Simulation summary

We ran DFT-r2SCAN on VTiC (No. 62) and found that its optical dielectric constant (real part, 633 nm) is 5.5 and its imaginary part of the dielectric function at 633 nm is 20.